Computed values

tetragonal IrGaSn (I4/mmm) by DFT-r2SCAN => bulk modulus K 135 GPa
trigonal ordered Sn$_{0.375}$Ge$_{0.25}$Si$_{0.375}$ (P3m1) by GFN1-xTB (tight binding) => bulk modulus K 60 GPa
orthorhombic Mg$_3$Hf$_2$Ni$_2$ (Cmmm) by DFT-r2SCAN => bulk modulus K 71 GPa
trigonal Na$_2$ReF$_6$ (P-3m1) by SevenNet-0+D3(BJ) (machine-learned potential) (remark: doubtful: the cell is unstable against strain in DFT) => bulk modulus K 47 GPa
SnGeO3 (R3) by rVV10 => bulk modulus K 45 GPa
trigonal TlRhTe$_2$ (P-3m1) by r²SCAN+rVV10 => bulk modulus K 54 GPa
orthorhombic Cs$_3$Na$_6$SbAs$_2$O$_{12}$ (I222) by SevenNet-0 (machine-learned potential) => bulk modulus K 37 GPa
monoclinic Y$_3$IrSn$_3$ (C2/m) by DFT-r2SCAN => bulk modulus K 85 GPa
orthorhombic YScVO$_4$ (Pnma) by r²SCAN+U => bulk modulus K 173 GPa
alpha-BaZn$_2$P$_2$ by DFT-r2SCAN => bulk modulus K 67 GPa
monoclinic Mg$_2$TiTaN$_4$ (P2/m) by DFT-r2SCAN => bulk modulus K 224 GPa
tetragonal La$_3$Mg$_4$Lu (P4/mmm) by SevenNet-l3i5 (machine-learned potential) => bulk modulus K 38 GPa
orthorhombic Ta$_2$AlSn$_3$ (Fmm2) by DFT-HSE06 => bulk modulus K 99 GPa
PbPr2S4 (I-42d) by r²SCAN+rVV10 => bulk modulus K 76 GPa
Hf2ON2 (I4/mmm) by DFT-r2SCAN => bulk modulus K 168 GPa
Ti4InC2O (P-6m2) by DFT-r2SCAN => bulk modulus K 175 GPa